First-principles data

C12H10Cu3I3N6 (P-1)
functional: r²SCAN+rVV10
n(Cu 3d) per atom summed over filled states: 9.8
copper 3d band centre (filled states only, valence band top at zero): -1.25 eV
n(C 2p) per atom summed over filled states: 2.4
carbon 2p band centre (filled states only, valence band top at zero): -6.30 eV
n(N 2p) per atom summed over filled states: 3.2
nitrogen 2p band centre (filled states only, valence band top at zero): -6.25 eV

Zn6IrCo (Pmm2)
functional: r²SCAN
remark: elastically unstable
theoretical density: 10.1 g/cc

Sn3Rh9Y3P2 (P-62m)
functional: r²SCAN
modulus of rigidity: 71.5 GPa
Young's modulus E: 188 GPa
Poisson ratio: 0.31
theoretical density: 9.37 g/cc
bulk modulus (K): 168 GPa
A_U: 0.08

chalcopyrite GaCuTe2 (I-42d), uniaxial [110] strain of +0.5%
functional: PET-OMat-S (machine-learned potential)
total energy per atom referenced to zero strain: 0.154 meV per atom
uniaxial normal stress (compression negative): 0.338 GPa

lautite (CuAsS) (Pnma)
functional: the study of doping limits (r²SCAN, against HSE06's band edges)
Fermi-level limit for hole doping, measured upward from the top of the valence band: -1.31 eV
E_C − E_F at the n-type doping limit: -0.16 eV
lower of the n-type and p-type doping limits: -1.31 eV

Mn2Ag3Ba4O4Se4 (Ibam)
functional: r²SCAN
remark: the magnetic order is undecided
largest local moment: 3.80 μB
μ_0M: 0.00 T
magnitude of the spin polarisation P at the Fermi energy: 0.00 %
min(E_non-FM) − E_FM: -2 meV per magnetic atom

Sc6MgS8 (Fm-3m)
functional: r²SCAN
C_abs/V of a small sphere in water (400–700 nm): 11 μm²/μm³
C_abs/V of a small sphere in water (700–1350 nm): 30 μm²/μm³

amorphous Si0.67Zr0.17Al0.09Ca0.07O1.191N0.463
functional: r²SCAN+rVV10
remark: a learned potential made the glass; this method failed its lab check; its conductivities tend to be low
k_AF (T = 600 K): 1.09 W/m·K

In5IrNa (P4/mmm)
functional: r²SCAN
free-carrier plasma energy without interband screening: 5.44 eV
position of the lowest plasmon resonance: 12.03 eV
plasmonic figure of merit −ε′/ε″ at 633 nm: 0.41
solar absorptance α_s (opaque): 32 %
T_lum (film thickness 10 nm): 18 %
hyperbolic bandwidth: 0.00 eV

Au6ScCa5 (Cmmm)
functional: r²SCAN
ε″ (interband, 3 eV): 6.4
ε″ (interband, 5 eV): 5.5

Y2MgB6 (P6/mmm)
functional: PET-MAD-S 1.6 (machine-learned potential)
lowest Γ-point phonon frequency excluding acoustic modes (imaginary reported as negative): 165.8 cm^-1

TaAlPb2O6 (R-3)
functional: HSE
calculated minimum direct band gap: 3.752 eV
hole effective mass (harmonic mean over directions): 0.435 m0
Voigt–Reuss–Hill shear modulus: 99.76 GPa
E_VRH: 254.9 GPa
elastic stiffness constant C11: 335.6 GPa
elastic stiffness constant C12: 125.9 GPa

HfV3O9 (Cc)
functional: r²SCAN+U
theoretical specific capacity for lithium insertion: 56 mAh/g

EuTe (Pm-3m)
functional: r²SCAN+rVV10
n(Eu 5d) per atom summed over filled states: 1.4
n(Eu 4f) per atom summed over filled states: 6.9
barycentre of the filled part of the Eu 4f band referenced to the Fermi energy: -0.38 eV
n(Te 5s) per atom summed over filled states: 1.6
barycentre of the filled part of the Te 5s band referenced to the Fermi energy: -11.38 eV
n(Te 5p) per atom summed over filled states: 4.5

Ag6MgSr2 (P-3m1)
functional: r²SCAN
Re(ε) at 633 nm: -16
ε_2 at 633 nm: 9.2

Ca2GeO4 (Fddd), holes
functional: r²SCAN with spin–orbit coupling
S (300 K, doping 1e+18 cm⁻³): 658 μV K⁻¹
S (300 K, doping 1e+19 cm⁻³): 460 μV K⁻¹
S (300 K, doping 1e+20 cm⁻³): 271 μV K⁻¹
S (300 K, doping 1e+21 cm⁻³): 125 μV K⁻¹